DFT results

## Sn8Ge7Si (P3m1), +1.5% (11-20) biaxial strain
r²SCAN results
strain component in the direction normal to (11-20): -0.930 %